compound; space group; method; density of electronic states g(E) within roughly 0.4 eV on either side of the Fermi level [states/eV per atom]
CsPd2F5; C2/m; N12; 0.543
ordered ZrPtTe1.5Se2.5; Pm; revTPSS; 0.232